{"formula": "Ag(100)|NiO|MgO|NiO at −2% strain", "xc": "PBE+U", "electronic work function φ [eV]": 3.71, "E_ordering [meV]": 94.0, "film stress [N/m]": -8.59, "work of separation [J/m^2]": 0.426}
{"formula": "B2 cobalt monoaluminide", "case": "-2% uniaxial strain along [001]", "xc": "EAM (force field)", "strain energy Es [meV/atom]": 2.751, "uniaxial stress (tension positive) [GPa]": -4.080}
{"formula": "GeP₂ (germanium diphosphide)", "sg": "Pnma", "xc": "r2SCAN meta-GGA", "atomic volume [Å³ per atom]": 22.7}
{"formula": "Fe₁₀Zr₁₀Si₁₀H₉", "sg": "P-4", "case": "double counting: fixed, kelvin: 600", "xc": "PBEsol+DMFT at 600 K with a fixed double counting, paramagnetic", "Eg (DMFT, paramagnetic) [eV]": 0.0, "ratio of the DMFT effective mass to the band mass": 2.9, "DMFT Sommerfeld coefficient Cel/T per formula unit [mJ/(mol K²)]": 424.6, "largest long-lived local moment along one axis in paramagnetic DMFT [μB]": 1.4, "largest unscreened (instantaneous) local moment along one axis within DMFT [μB]": 2.14}
{"formula": "Al₄Co₂Ca₄Si₉", "sg": "P-3m1", "xc": "r2SCAN meta-GGA", "E_form [eV/atom]": -0.40}
{"formula": "TiBe₂ (titanium diberyllide)", "sg": "P6/mmm", "xc": "DFT (PBE)", "net magnetic moment μ [Bohr magnetons per atom]": 0.00}
{"formula": "Li₂ZrCl₆ (LZC)", "sg": "P-31m", "xc": "r2SCAN+rVV10", "remark": "without LO-TO splitting", "highest optical phonon frequency at Γ [cm⁻¹]": 328}
{"formula": "Rb₂PbC₂O₆", "sg": "R-3m", "xc": "r2SCAN meta-GGA", "net magnetic moment μ [Bohr magnetons per atom]": 0.00}
{"formula": "C₂Si", "sg": "P3m1", "case": "-2.4% biaxial strain in the (0001) plane", "xc": "PW91", "computed bandgap [eV]": 1.06}
{"formula": "famatinite AlGa₃As₄", "xc": "DFT (PBEsol)", "atomic volume [Å³ per atom]": 22.8}
{"formula": "BaZnO₂ (barium zinc oxide)", "sg": "P3₁21", "xc": "HSE06 hybrid DFT", "computed bandgap [eV]": 3.98}
{"formula": "V₄CNH₂", "sg": "P2/c", "xc": "r2SCAN meta-GGA", "net magnetic moment μ [Bohr magnetons per atom]": 0.00}